ZrSeS2 (space group P21/m) / HSE06+D3 / unit cell volume (Z = 2): 168.0 Å³